Calculated properties

## Sr16Ni15IrO48 (Cm), (11-1) face
DFT-r2SCAN results
γ_surf: 1.06 J/m²

## Bi3NbO7 (P-1), (010) face, Bi-terminated, with Bi and O beneath
DFT-r2SCAN results
surface relaxation Δz of the outer Bi atoms (relative to the slab center, outward positive): -0.78 angstrom

## SrRhGe3 (I4mm), Ge 3d core level, reference: germanium, in space group 227
DFT-r2SCAN results
core-electron binding energy (CEBE) measured from the Fermi level: 28.72 eV
BE shift: -0.64 eV
initial-state CLS: -0.27 eV
final-state screening contribution to the chemical shift: -0.37 eV

## MgCrO4 (Cmcm), electrons
HSE06 with spin–orbit coupling results
Seebeck coefficient S at T = 300 K and doping concentration 1e+18 cm⁻³: -649 μV/K
Seebeck coefficient S at T = 300 K and doping concentration 1e+19 cm⁻³: -451 μV/K
Seebeck coefficient S at T = 300 K and doping concentration 1e+20 cm⁻³: -260 μV/K
Seebeck coefficient S at T = 300 K and doping concentration 1e+21 cm⁻³: -116 μV/K

## diamond-cubic germanium, nearest-neighbor In_Ge–In_Ge pair
DFT-HSE06 results
association energy for Fermi level at the valence band maximum (energy released on pairing): 0.13 eV
association energy for Fermi level in the middle of the gap (energy released on pairing): -0.51 eV
association energy for Fermi level at the conduction band minimum (energy released on pairing): -0.70 eV
association energy for neutral pair from neutral constituents (energy released on pairing): 0.13 eV

## Ba2CoGa (R3m), on the lattice of Ba2PtGa
DFT-r2SCAN results
lowest optical phonon frequency at Γ (imaginary shown as negative): 38.13 cm-1

## Au4Se4Br3Cl (P1)
r2SCAN+D3(BJ) results
heat of formation: -0.24 eV atom⁻¹

## HfPt6Cu (P4/mmm)
DFT-r2SCAN results
imaginary part of the dielectric constant due to interband transitions at 3 eV: 17
imaginary part of the dielectric constant due to interband transitions at 5 eV: 9.2

## Mg2ZnN2 (C2/m)
DFT-r2SCAN results
percentage change in lattice constant a for a volume change of 1%: 0.61
Δb/b (%) per 1% ΔV/V: -0.03
percentage change in lattice constant c for a volume change of 1%: 0.59

## cubic Ge(110)/tetragonal ZnGeAs2(110)
r2SCAN+rVV10 with dielectric-dependent hybrid r2SCAN band edges results
remark: not checked against measurements
valence-band offset (film minus the substrate): 0.48 eV
conduction-band offset (film minus the substrate): 0.12 eV

## rutile RuO2(101) on top of orthorhombic InGaN2(110) [wurtzite (10-10)]
r2SCAN+rVV10 with HSE06 band edges results
remark: this method failed a lab check: a barrier's change between two metals on one substrate
n-type SBH: 0.69 eV
p-type SBH: 0.91 eV

## PtSeS on HfSeS
r2SCAN+rVV10 results
adhesion energy: 14.31 meV/Å^2
interface spacing: 3.287 angstrom
interface dipole (ID): 0.037 eV

## ordered Hf0.5Zr0.5Ge (Pmc2_1)
DFT-r2SCAN results
average Bader volume per Hf atom: 15.5 Å³
average Bader volume per Zr atom: 15.2 Å³
average Bader volume per Ge atom: 21.6 Å³

## SnGe4C (I-4m2)
DFT (LDA) results
lowest optical phonon frequency at Γ (imaginary shown as negative): 56.92 cm-1

## MnFeCoGe (F-43m)
DFT-r2SCAN results
modulus of rigidity: 96 GPa

## Sr2ZnAl (R3m)
DFT-r2SCAN results
heat of formation: -0.22 eV atom⁻¹